DFT results

r²SCAN+U predicts that FeZrO4 (P4/mmm) has a volume of the unit cell (Z = 1) of 62.22 Å³ and a volume per atom of 10.37 Å³.
MEAM (force field) predicts that L12 NiPt3 (Pm-3m) has a volume of the unit cell (4 atoms) of 56.32 Å³.
GGA-PBEsol gives Y3GaN4 (P-43m) a volume of the unit cell of 129.2 Å³ and a number of formula units Z of 1.
DFT-LDA predicts that AgInAl3 (I4mm) has a volume of the unit cell (Z = 2) of 187.6 Å³ and a volume per atom of 18.76 Å³.
HSE predicts that CaB2O4 (I-4) has a volume of the unit cell of 132.0 Å³ and a number of atoms in the cell of 14.
LAK predicts that HfSi (Cmmm) has a volume of the unit cell (Z = 2) of 71.66 Å³.
GGA-PBEsol predicts that CdCN2 (R-3m) (remark: doubtful: it relaxed to a cell whose proportions differ from the given one's by over 8%) has a volume of the unit cell (hexagonal axes) of 157.3 Å³ and a number of atoms in the cell of 12.
DFT-LDA predicts that SiP (R3m) has a volume of the unit cell (hexagonal axes) of 231.5 Å³, a number of formula units Z of 6 and a volume per atom of 19.29 Å³.
GGA-PBE gives TiV2NbS8 (Cmm2) a volume of the unit cell of 451.2 Å³ and a number of atoms in the cell of 24.
r²SCAN predicts that GeSc2Te4 (I-4m2) has a volume of the unit cell of 408.4 Å³ and a number of atoms in the cell of 14.
HSE gives CaLaAl4 (F-43m) a volume of the unit cell (24 atoms) of 529.2 Å³.
r²SCAN gives Sr2Mg2P3 (C2/m) a volume of the unit cell of 674.0 Å³ and a number of formula units Z of 4.
GGA-PBEsol predicts that Ni2V2Se3S3 (Pm) has a volume of the unit cell of 158.2 Å³ and a number of atoms in the cell of 10.
r²SCAN+rVV10 gives Fe2Au5As3 (P21) a volume of the unit cell of 333.2 Å³, a number of atoms in the cell of 20 and a volume per atom of 16.66 Å³.
CHGNet 0.3.0 (machine-learned potential) gives BaGeV2O8 (P-3m1) a volume of the unit cell (Z = 1) of 192.4 Å³.
PET-MAD-S 1.6+D3(BJ) (machine-learned potential) gives ordered Sc0.5Al0.5N (P4/mmm) a volume of the unit cell of 39.33 Å³ and a number of atoms in the cell of 4.